r2SCAN+U run on Cr2RhPuO8 in Cmmm, orthorhombic finished: energy above hull = 62 meV/atom, density = 7.31 g/cm³, formation energy with spin-orbit coupling = -2.199 eV/atom
r2SCAN+rVV10 run on rhombohedral tetracesium lead hexabromide finished: rms displacement along one axis at 298 K (Cs) = 0.182 Å, rms displacement along one axis at 298 K (Pb) = 0.144 Å, rms displacement along one axis at 298 K (Br) = 0.175 Å
r²SCAN run on Y3Sc2Mg2 in Cmmm finished: net moment = 0.00 μB per atom
r2SCAN+rVV10 run on CaPb2SnSe4 in P2/m finished: field gradient Vzz (Ca) = 0.24 ×10²¹ V/m², field gradient's asymmetry (Ca) = 0.07, quadrupole coupling size (Ca) = 0.241 MHz, highest NQR line (Ca) = 0.052 MHz, field gradient Vzz (Sn) = 0.63 ×10²¹ V/m², field gradient's asymmetry (Sn) = 0.14
r2SCAN+rVV10 shifted to the HSE06 gap run on Ba2Se3 in Cmc21 finished: refractive index at 589 nm (along a) = 2.43, refractive index at 589 nm (along b) = 5.05, refractive index at 589 nm (along c) = 2.42
r²SCAN run on LuCuO3 in Pnma, orthorhombic finished: vibrational free energy (50 K) = 64 meV/atom, vibrational free energy (100 K) = 62 meV/atom, vibrational free energy (200 K) = 53 meV/atom, vibrational free energy (298 K) = 36 meV/atom, vibrational free energy (600 K) = -53 meV/atom, vibrational free energy (1000 K) = -226 meV/atom
r²SCAN run on AlCrSe3 in Pnma, orthorhombic finished: highest mode slope = 5.6 cm-1/GPa, highest mode Gruneisen parameter = 0.49, least Gruneisen parameter of modes from 50 cm-1 = -0.2, bulk modulus = 36 GPa
GGA-PBEsol run on delafossite silver aluminum oxide in R-3m, rhombohedral, ruthenium on the silver site, 1 in 7 (remark: doubtful: differences from other cells or methods may come from unequal k-meshes, smearings or other settings) finished: largest spin moment on one atom = 1.659 μB
HSE run on MgInGa4S8 in F-43m, cubic, -2% uniaxial strain along [111] finished: density of states within about 0.4 eV of the Fermi level = 0.161 states/eV per atom, energy relative to the unstrained cell = 2.311 meV/atom, uniaxial stress, positive in tension = -1.818 GPa
r²SCAN run on (21-30) hexagonal potassium silicofluoride surface, F termination above F, half a layer of F, half a layer of K, half a layer of F, F, KSi and F finished: outer atoms move out from slab middle (F) = -0.15 Å
r2SCAN with spin–orbit coupling run on BaLaAuTe2S in Cmcm, orthorhombic (remark: The undoped crystal's own electrons and holes change the coefficient by 10 μV/K or more up to 10¹⁸ per cm³ at 900 K, and the second set's often at heavier doping and lower temperature too. Those values hang on the gap, and on giving electrons and holes the same relaxation time. r2SCAN usually makes a gap too narrow) finished: undoped Seebeck coefficient (a, 600 K) = -80 μV/K, undoped Seebeck coefficient (a, 900 K) = -136 μV/K, undoped Seebeck coefficient (b, 600 K) = 83 μV/K, undoped Seebeck coefficient (b, 900 K) = 94 μV/K, undoped Seebeck coefficient (c, 600 K) = -566 μV/K, undoped Seebeck coefficient (c, 900 K) = -387 μV/K
GGA-PBEsol run on TaV2Co5 in I4/mmm finished: lattice constant a = 3.600 Å, lattice constant c = 14.11 Å, density = 10.49 g/cm³, mean distance to the nearest neighbour = 2.478 Å, shortest distance between two atoms = 2.455 Å
r2SCAN with spin–orbit coupling run on barium metavanadate (BaV2O6) in C2/m, monoclinic, holes in the valence band (remark: The holes are so heavy that they may hop rather than move in bands, which the calculation assumes) finished: Seebeck coefficient at 600 K (doping 1e+18 per cm³) = 872 μV/K, Seebeck coefficient at 600 K (doping 1e+19 per cm³) = 674 μV/K, Seebeck coefficient at 600 K (doping 1e+20 per cm³) = 476 μV/K, Seebeck coefficient at 600 K (doping 1e+21 per cm³) = 277 μV/K
r²SCAN run on Mg3Pd12Sn in P4/mmm, tetragonal finished: unscreened plasma energy of free electrons = 3.98 eV, least unscreened plasma energy over polarisations = 3.48 eV, plasmonic quality −ε1/ε2 at 633 nm = 0.29, sunlight absorbed by an opaque piece = 34 %, daylight through a 10 nm film = 22 %, width of hyperbolic range = 0.00 eV
r2SCAN+rVV10 run on AgBi3Se5 in C2/m finished: elastic constant (C46) = -1.1 GPa
r²SCAN run on Tm5Ir2 in C2/c finished: mean Bader charge (Tm) = 1.18 e, mean Bader charge (Ir) = -2.96 e
r²SCAN run on CsNb(PO4)2 in C2/m, monoclinic finished: nearest neighbours (P–O) = 1.48 Å, nearest neighbours (Nb–O) = 1.94 Å, nearest neighbours (Cs–O) = 3.17 Å
r2SCAN+rVV10 run on (100) Sr2CaSbN surface in P4/mmm, tetragonal, half a layer of SrCaN termination above SrSb finished: empty surface states below conduction bottom = 0.17 eV, tensile surface stress averaged over directions = 1.0 N/m
r2SCAN+U run on CoMnO3 in R-3, rhombohedral finished: nearest neighbours (Mn–O) = 1.89 Å, nearest neighbours (Co–O) = 1.99 Å
r²SCAN run on CoNi2AuN in P4/mmm, tetragonal finished: plasma frequency = 3.53 eV, rms Fermi velocity = 3.31 ×10⁵ m/s, resistivity times mean free path = 14.6 ×10⁻¹⁶ Ω m², lowest plasma frequency = 3.13 eV, highest plasma frequency = 3.71 eV, resistivity times mean free path along best axis = 13.9 ×10⁻¹⁶ Ω m²
r²SCAN run on CaLaInAl in F-43m, cubic finished: reflectance (450 nm) = 69 %, reflectance (550 nm) = 69 %, reflectance (633 nm) = 62 %, reflectance (650 nm) = 61 %
HISS run on Y2PdGa in P4/mmm, tetragonal finished: computed band gap = 0.00 eV
r2SCAN+rVV10 run on GeVTe3 in P-1, triclinic finished: exfoliation energy = 20.0 meV/Å², exfoliation energy = 83 meV/atom, layer ionisation energy = 5.25 eV
HSE06 with spin–orbit coupling run on InAs1−xSbx (x = 0.0625)/InxGa1−xSb (x = 0.125) on InAs0.9375Sb0.0625(001) finished: electron barrier from the first layer into the second = 0.798 eV, hole barrier from the first layer into the second = -0.555 eV, computed first layer's gap = 0.207 eV, computed second layer's gap = 0.449 eV
r²SCAN run on La2Ir2Zn3 in C2/m, monoclinic finished: plasma frequency = 3.34 eV, rms Fermi velocity = 4.15 ×10⁵ m/s, resistivity times mean free path = 19.6 ×10⁻¹⁶ Ω m², lowest plasma frequency = 2.72 eV, highest plasma frequency = 3.87 eV, resistivity times mean free path along best axis = 15.4 ×10⁻¹⁶ Ω m²
r²SCAN run on MgZrAu2Zn2 in P-3m1, trigonal finished: states at the Fermi level per eV per atom of its element (Zr 4d) = 1.69, states at the Fermi level per eV per atom of its element (Au 5d) = 0.11, states at the Fermi level per eV per atom of its element (Zn 3d) = 0.010
r2SCAN+rVV10 run on ZrMo2O8 in C2/m, (001) surface, ending in O over Mo, from the bulk band edges finished: surface electron affinity = 5.74 eV
r2SCAN+rVV10 with HSE06 band edges run on CaAcAgTe3 in P21/m, monoclinic, silver on the calcium site, in the growth that favours it most (remark: further charges may be stable) finished: formation energy with Fermi level at valence band top (charge 0) = 1.05 eV, formation energy with Fermi level at valence band top (charge -1) = 1.35 eV
SevenNet-0 (machine-learned potential) run on W3C2 in Cmcm, orthorhombic (remark: without LO-TO splitting) finished: top optical phonon = 587 cm⁻¹
r²SCAN run on BaMg5Si2 in Immm, orthorhombic finished: bulk modulus = 46 GPa
GGA-PBEsol run on MgFePd6 in Cmmm finished: net moment = 0.55 μB per atom
r²SCAN run on Pd5Bi in Cmmm, orthorhombic finished: energy of formation = -0.18 eV per atom